Simulation summary

compound & space group & functional & wavenumber of the most intense infrared band [1/cm] & integrated intensity of the strongest infrared absorption band [km/mol] & total intensity of the IR-active modes [km/mol] & highest polar LO phonon frequency [1/cm] \\
\hline
BiSc3S6 & P21/m & DFT (r2SCAN) & 169 & 1297 & 8912 & 385 \\
chromium(III) tetraphosphate & P21/c, monoclinic & r2SCAN+U and HSE06 & 935 & 1647 & 18261 & 1350 \\
SbPS & P1, triclinic & r2SCAN+rVV10 and r2SCAN & 443 & 182 & 672 & 460 \\
Mg2ZnO3 & P-3m1 & DFT (r2SCAN) & 384 & 1544 & 3682 & 689 \\
SnBa2Te3 & C2/c, monoclinic & r2SCAN+rVV10 and r2SCAN & 115 & 236 & 1192 & 146 \\
potassium pentafluorobismuthate(III) & Pnma, orthorhombic & DFT (r2SCAN) & 170 & 399 & 1907 & 442 \\
BaSnGeO5 & C2/c & DFT (r2SCAN) & 697 & 783 & 5379 & 831 \\
Na2K4TeO6 & P21/c, monoclinic & DFT (r2SCAN) & 529 & 660 & 5149 & 630 \\
copper(I) dicyanamide & Cmcm, orthorhombic & r2SCAN+rVV10 and r2SCAN & 2320 & 3626 & 4629 & 2394 \\
WCrInO6 & P-31c, trigonal & r2SCAN+U and HSE06 & 450 & 3308 & 9933 & 769 \\
GaInZnTe2Se2 & C2, monoclinic & r2SCAN+rVV10 and r2SCAN & 198 & 234 & 1186 & 250 \\
La5InTe8 & I-4 & r2SCAN+rVV10 and r2SCAN & 106 & 1068 & 3656 & 163 \\
Ca2P2Se6 & P21/c, monoclinic & DFT (r2SCAN) & 448 & 372 & 2140 & 475 \\
Lu2WO6 & P2/c & DFT (r2SCAN) & 394 & 1433 & 9220 & 862 \\
Zn2CaSrF8 & I-4, tetragonal & DFT (r2SCAN) & 421 & 801 & 2681 & 512 \\
RhAsS & P213, cubic & DFT (r2SCAN) & 275 & 305 & 631 & 384 \\
GaSiAsSe & P3m1, trigonal & r2SCAN+rVV10 and r2SCAN & 216 & 278 & 471 & 450 \\
SrSe2 & I4/mcm & r2SCAN+rVV10 and r2SCAN & 144 & 213 & 354 & 183 \\
Cu7YO12 & Im-3, cubic & r2SCAN and PBEsol+U & 559 & 10511 & 13428 & 632 \\
SrBaTe2 & R-3m, rhombohedral & r2SCAN+rVV10 and r2SCAN & 112 & 374 & 598 & 157 \\
Y2CoTiO6 & P21/c & r2SCAN+U and HSE06 & 361 & 1456 & 11092 & 716 \\
TiCrLaCaO6 & Pc, monoclinic & r2SCAN+U and HSE06 & 349 & 1602 & 13570 & 766 \\
CrEuTeO6 & P-31c, trigonal & PBEsol+U & 465 & 2264 & 6737 & 711 \\
HgCd3Se4 & Pmn21 & r2SCAN+rVV10 and r2SCAN & 156 & 412 & 1325 & 201 \\
rubidium cobalt trifluoride & Cmcm, orthorhombic & r2SCAN+U and HSE06 & 405 & 179 & 985 & 501 \\
distrontium diborate & P21/c, monoclinic & DFT (r2SCAN) & 1379 & 1834 & 6526 & 1491 \\
Ru3PtY2Ba6O18 & P3m1, trigonal & r2SCAN and HSE06 & 608 & 5722 & 30648 & 800 \\
LaSb3O9 & Cmcm, orthorhombic & DFT (r2SCAN) & 629 & 1599 & 10442 & 859 \\
CsYSeO3Cl2 & P21/c, monoclinic & r2SCAN+rVV10 and r2SCAN & 668 & 981 & 3418 & 869 \\
ThCu2K2S4 & C2/m, monoclinic & DFT (r2SCAN) & 171 & 479 & 2391 & 308 \\
GaYO3 & C2/c, monoclinic & DFT (r2SCAN) & 339 & 687 & 3622 & 753 \\
half-Heusler RhHfSb & - & DFT (r2SCAN) & 202 & 768 & 848 & 236 \\